{"compound": "B1 InP", "method": "rSCAN", "unit-cell volume [Å³]": 165.4, "number of formula units Z": 4, "volume per atom [Å³]": 20.67}
{"compound": "hexagonal C2SiZr", "space_group": "P6_3mc, no. 186", "method": "DFT (PBE)", "unit-cell volume (8 atoms) [Å³]": 107.5}
{"compound": "cubic FeIr2Sn", "space_group": "Fm-3m, no. 225", "method": "DFT (PBEsol)", "volume of the conventional unit cell (16 atoms) [Å³]": 239.9}
{"compound": "RbSnSb", "space_group": "P3m1", "method": "DFT (PBEsol)", "unit-cell volume [Å³]": 113.0, "number of atoms in the cell": 3}
{"compound": "MgO", "method": "PBE+D3(BJ)", "cell volume V (Z = 4) [Å³]": 74.61, "volume per atom [Å³]": 9.327}
{"compound": "orthorhombic O21Pb4Se6V2", "space_group": "Fdd2, no. 43", "method": "DFT (PBEsol)", "volume of the unit cell [Å³]": 3981, "number of formula units Z": 8}
{"compound": "tetragonal NOPZr2", "space_group": "P4/nmm, no. 129", "method": "r²SCAN+rVV10", "conventional cell volume [Å³]": 147.5, "number of formula units Z": 2}
{"compound": "monoclinic Cu10La12O31", "space_group": "C2, no. 5", "method": "DFT (r2SCAN)", "cell volume (106 atoms) [Å³]": 1513, "volume per atom [Å³]": 14.27}